Simulation summary

KAgCO3 [Ibca], at 300 K
functional: r2SCAN
frequency below which heat is carried (50%): 38 cm-1

Fe2O3 [Ia-3], at 600 K
functional: r2SCAN+U
frequency below which heat is carried (50%): 73 cm-1
frequency below which heat is carried (90%): 179 cm-1

orthorhombic Cu1 Ge1 N1 O1 [Pmc21], at 300 K
functional: r2SCAN
frequency below which heat is carried (50%): 68 cm-1
frequency below which heat is carried (90%): 199 cm-1

K3Ho(PO4)2 [P21/m], at 600 K
functional: r2SCAN
frequency below which heat is carried (50%): 54 cm-1

triclinic F5 O7 V4 [P1], at 600 K
functional: r2SCAN+U
frequency below which heat is carried (50%): 93 cm-1
frequency below which heat is carried (90%): 392 cm-1

trigonal Mg2 Sb2 Zn1 [P3m1], at 300 K
functional: r2SCAN
frequency below which heat is carried (50%): 46 cm-1
frequency below which heat is carried (90%): 86 cm-1

monoclinic K1 Na1 O5 Si2 [P21/c], at 600 K
functional: r2SCAN
frequency below which heat is carried (50%): 82 cm-1
frequency below which heat is carried (90%): 684 cm-1

tetragonal Mn7 Pd9 [I4/mmm], at 300 K
functional: r2SCAN
frequency below which heat is carried (50%): 68 cm-1
frequency below which heat is carried (90%): 139 cm-1

Ti3Pt4Sb4 [I-42m], at 300 K
functional: r2SCAN
frequency below which heat is carried (50%): 45 cm-1
frequency below which heat is carried (90%): 84 cm-1

ordered Hf0.5Zr0.5O2 [P21/c], at 300 K
functional: r2SCAN
frequency below which heat is carried (50%): 76 cm-1
frequency below which heat is carried (90%): 234 cm-1

monoclinic Bi1 Gd1 O4 [C2/c], at 300 K
functional: r2SCAN
frequency below which heat is carried (50%): 55 cm-1
frequency below which heat is carried (90%): 223 cm-1

tetragonal Al1 Au1 Se2 [P42/m], at 300 K
functional: r2SCAN+rVV10
frequency below which heat is carried (50%): 31 cm-1
frequency below which heat is carried (90%): 148 cm-1

tetragonal Co1 F6 Fe1 Ni1 [P42nm], at 300 K
functional: r2SCAN+U
frequency below which heat is carried (50%): 83 cm-1
frequency below which heat is carried (90%): 202 cm-1

triclinic F2 O3 Te2 [P-1], at 300 K
functional: r2SCAN+rVV10
frequency below which heat is carried (50%): 45 cm-1
frequency below which heat is carried (90%): 214 cm-1

tetragonal Ge1 In1 Nb1 O6 [P42nm], at 300 K
functional: r2SCAN
frequency below which heat is carried (50%): 79 cm-1
frequency below which heat is carried (90%): 207 cm-1

tetragonal Ca1 In2 Te4 [I422], at 300 K
functional: r2SCAN+rVV10
frequency below which heat is carried (50%): 34 cm-1
frequency below which heat is carried (90%): 164 cm-1

rhombohedral Ca2 La1 Nb1 O6 [R3], at 600 K
functional: r2SCAN
frequency below which heat is carried (50%): 48 cm-1
frequency below which heat is carried (90%): 184 cm-1

lead-tin yellow type I (Pb2SnO4) [P42/mbc], at 600 K
functional: r2SCAN
frequency below which heat is carried (50%): 28 cm-1
frequency below which heat is carried (90%): 260 cm-1

monoclinic Hg1 O1 Tl1 [C2/m], at 300 K
functional: r2SCAN+rVV10
frequency below which heat is carried (50%): 31 cm-1
frequency below which heat is carried (90%): 86 cm-1

tetragonal Al1 Cr1 O6 Sn1 [P42nm], at 600 K
functional: r2SCAN+U
frequency below which heat is carried (50%): 90 cm-1
frequency below which heat is carried (90%): 281 cm-1

rhombohedral gallium telluride (GaTe) [R-3m], at 300 K
functional: r2SCAN+rVV10
frequency below which heat is carried (50%): 42 cm-1
frequency below which heat is carried (90%): 80 cm-1

monoclinic iridium pernitride (IrN2) [P21/c], at 600 K
functional: r2SCAN
frequency below which heat is carried (50%): 122 cm-1
frequency below which heat is carried (90%): 227 cm-1

AlCr5Se8 [F-43m], at 300 K
functional: r2SCAN
frequency below which heat is carried (50%): 41 cm-1
frequency below which heat is carried (90%): 97 cm-1

monoclinic Sb1 Sr1 Zn1 [C2/m], at 300 K
functional: r2SCAN+rVV10
frequency below which heat is carried (50%): 39 cm-1
frequency below which heat is carried (90%): 95 cm-1